DFT results

Task: estimate the r2SCAN with HSE06 band edges result for a substitutional chlorine impurity at the oxygen site (Cl_{O}) in cubic hafnium tungstate (site 4a at 0.48 0.48 0.48) (remark: further charges may be stable).
Answer: PL FWHM (300 K, hole capture, initial charge 0) 0.68 eV

Task: estimate the r²SCAN result for HgCu2GeTe4 in C2.
Answer: relative energy E_rel (reference: I-42m ordering) 14.51 meV/atom

Q: What does HSE give for C2H4BrN3 in P21/c?
A: The calculated direct band gap is 5.30 eV and the calculated SOC-corrected band gap is 5.20 eV.

Q: What does r2SCAN+U give for Ni3Mo2O11Te in C2/m?
A: The electron effective mass m_e* along the b direction is 5.4 m_0.